Crystal & Space group & Functional & Volumetric mass density [g/cc] \\
\hline
K2CuFeF6 & Fm-3m & r²SCAN & 3.77 \\